MgGa2O4 (P4122), Mg vacancy by r2SCAN with HSE06 band edges -> zero-phonon line for electron capture in charge state -1 2.42 eV, lattice relaxation energy for electron capture by the -1 charge state 1.20 eV, average phonon energy for electron capture in charge state -1 59 meV, lower bound on the Huang–Rhys factor S for electron capture in charge state -1 20.3, classical barrier for nonradiative electron capture in the -1 charge state 0.31 eV, emission maximum assuming radiative electron capture by a center of charge -1 1.22 eV
Al4NiSrSi2 (P4/mmm) by r2SCAN (remark: metallic, and in good metals electrons carry most of the heat) -> Pugh's ductility index (B/G) 1.47, longitudinal sound velocity 6.91 km s⁻¹, shear sound velocity 4.12 km s⁻¹, mean sound velocity vm 4.56 km s⁻¹, Debye temperature TD 522 K, minimum phonon thermal conductivity 1.2 W/(m K)
Cu2LaBaO5 (P4/mmm) by r2SCAN -> C11 241 GPa, C12 148 GPa, C13 69.0 GPa, C33 206 GPa, C44 54.2 GPa, C66 106 GPa
AuPt4Pd4 (I4/mmm) by r2SCAN -> Curie point Tc 234 K, mean-field ordering temperature 306 K, TCW 306 K, spin-wave bandwidth 673 meV